[r²SCAN] In3GaAlSb5 (R3m): cell volume (hexagonal axes) = 983.2 Å³, number of formula units Z = 3